Computed values

## LaYIn2 intermetallic in Fm-3m, no. 225
r2SCAN results
λ_dip (reflectance): 510 nm
reflectance at the local minimum of the reflection spectrum: 58 %